Formula & Space group & Theory & Assured hole Fermi surface complexity factor (HSE06) & Assured hole DOS mass m$_{dh}$ calculated with the HSE06 hybrid functional [m₀] & HSE06 conduction-band complexity factor & Minimum eigenvalue of the electron effective mass tensor at the HSE06 level [m₀] & m$_{e}$* (HSE06, heaviest direction) [m₀] & Smallest HSE06 direct gap between the first and second conduction bands near the band edge [eV] \\
\hline
CaPbSe$_{2}$ & I4$_{1}$/amd, tetragonal & DFT-HSE06 & 14.1 & 1.29 & 12.0 & 0.15 & 16.51 & 0.00 \\